Simulation summary

r2SCAN predicts that lanthanum ruthenium silicide (LaRuSi3) [I4mm, No. 107] has a formation energy per atom of -0.73 eV/atom.
HSE06 gives tin zinc sulfide (SnZnS2) [P-4m2, No. 115] a calculated smallest direct gap of 1.687 eV.